Calculated properties

r2SCAN run on Mg3CdS4 (P-43m), at 300 K finished: median MFP of heat-carrying phonons = 95 nm, median group speed of heat-conducting phonon modes = 2.9 km/s, median phonon scattering time for heat-carrying modes = 37 ps
r²SCAN+U run on NiMgO2 (P4/mmm, No. 123), at 300 K finished: median MFP of heat-carrying phonons = 190 nm, median group speed of heat-conducting phonon modes = 4.7 km/s, median phonon scattering time for heat-carrying modes = 41 ps
r²SCAN+rVV10 run on Mn3PSe8 (R-3m, No. 166), at 300 K finished: median MFP of heat-carrying phonons = 79 nm, median group speed of heat-conducting phonon modes = 2.4 km/s, median phonon scattering time for heat-carrying modes = 25 ps
r2SCAN run on TaCu3Te2S2 (Cmm2, No. 35), at 300 K finished: median MFP of heat-carrying phonons = 67 nm, median group speed of heat-conducting phonon modes = 1.8 km/s, median phonon scattering time for heat-carrying modes = 37 ps
r²SCAN+U run on β-vanadium oxysulfate, at 300 K finished: median MFP of heat-carrying phonons = 13 nm, median group speed of heat-conducting phonon modes = 3.3 km/s, median phonon scattering time for heat-carrying modes = 3.6 ps
r2SCAN run on Ag2FeSnS4 (I-42m), at 300 K finished: median MFP of heat-carrying phonons = 22 nm, median group speed of heat-conducting phonon modes = 1.8 km/s, median phonon scattering time for heat-carrying modes = 10 ps
r2SCAN run on CrB-type manganese monoboride, at 300 K finished: median MFP of heat-carrying phonons = 150 nm, median group speed of heat-conducting phonon modes = 4.7 km/s, median phonon scattering time for heat-carrying modes = 29 ps
r2SCAN run on PbRbIO6 (P6_322, No. 182), at 300 K finished: median MFP of heat-carrying phonons = 26 nm, median group speed of heat-conducting phonon modes = 2.0 km/s, median phonon scattering time for heat-carrying modes = 12 ps
r2SCAN run on SnCo4S8 (F-43m, No. 216), at 600 K finished: median MFP of heat-carrying phonons = 49 nm, median group speed of heat-conducting phonon modes = 2.9 km/s, median phonon scattering time for heat-carrying modes = 16 ps
r²SCAN+rVV10 run on BaLa2S4 (Pnma), at 300 K finished: median MFP of heat-carrying phonons = 26 nm, median group speed of heat-conducting phonon modes = 2.2 km/s, median phonon scattering time for heat-carrying modes = 11 ps
r²SCAN+U run on Ba2CoSe2O6Cl2 (Pnnm, No. 58), at 300 K finished: median MFP of heat-carrying phonons = 9.1 nm, median group speed of heat-conducting phonon modes = 2.0 km/s, median phonon scattering time for heat-carrying modes = 4.4 ps
r2SCAN run on YRbS4 (P4/nbm, No. 125), at 600 K finished: median MFP of heat-carrying phonons = 6.6 nm, median group speed of heat-conducting phonon modes = 2.5 km/s, median phonon scattering time for heat-carrying modes = 2.8 ps
r²SCAN+rVV10 run on Ga2Se3 (I41md), at 300 K finished: median MFP of heat-carrying phonons = 86 nm, median group speed of heat-conducting phonon modes = 1.8 km/s, median phonon scattering time for heat-carrying modes = 46 ps
r²SCAN+U run on NiCo2SiO4 (Cm), at 300 K finished: median MFP of heat-carrying phonons = 32 nm, median group speed of heat-conducting phonon modes = 2.9 km/s, median phonon scattering time for heat-carrying modes = 9.7 ps
r²SCAN+rVV10 run on RbNdS2 (R-3m), at 300 K finished: median MFP of heat-carrying phonons = 25 nm, median group speed of heat-conducting phonon modes = 2.1 km/s, median phonon scattering time for heat-carrying modes = 12 ps
r2SCAN run on GaMgON (Pca2_1, No. 29), at 600 K finished: median MFP of heat-carrying phonons = 68 nm, median group speed of heat-conducting phonon modes = 3.7 km/s, median phonon scattering time for heat-carrying modes = 16 ps